Computed values

| crystal | symmetry | method | result |
|---|---|---|---|
| MgAg2SiSe4 | I-4 | PET-MAD-S 1.6 (machine-learned potential) | cell volume V 401.6 Å³; number of atoms in the cell 16 |
| Hf4AuC2P | P-6m2 | DFT (PBEsol) | unit cell volume 123.2 Å³; number of formula units Z 1; volume per atom 15.40 Å³ |
| CsNa2InCl6 | R3 | hybrid DFT (HSE06) | volume of the conventional unit cell (hexagonal axes, 30 atoms) 886.0 Å³ |
| Ga4TeS3 | Cm | PET-OMAD-S+D3(BJ) (machine-learned potential) | unit cell volume 359.0 Å³; number of atoms in the cell 16 |
| ScYN2 | P3m1 | SevenNet-0 (machine-learned potential) | unit cell volume (Z = 1) 62.51 Å³ |
| CaRhSe3 | Cmcm | DFT (r2SCAN) | conventional cell volume (20 atoms) 419.7 Å³ |
| pyrochlore In2Ge2O7 | - | hybrid DFT (HSE06) | volume of the conventional unit cell (88 atoms) 919.6 Å³ |
| Zr2TiWN4 | C2/m | SevenNet-l3i5 (machine-learned potential) | cell volume V 178.5 Å³; number of atoms in the cell 16; volume per atom 11.15 Å³ |